First-principles data

At the QSGW with the vertex level, MgCd3S4 (P-43m, no. 215) shows a band gap by QSGW with the vertex of 3.32 eV and a least direct gap by QSGW with the vertex of 3.32 eV. According to QSGW with the vertex, Zn2Be8Se7S3 (P1, no. 1) has a band gap by QSGW with the vertex of 5.09 eV and a least direct gap by QSGW with the vertex of 5.28 eV. At the QSGW with the vertex level, zircon-type YAsO4 shows a band gap by QSGW with the vertex of 7.91 eV and a least direct gap by QSGW with the vertex of 7.91 eV.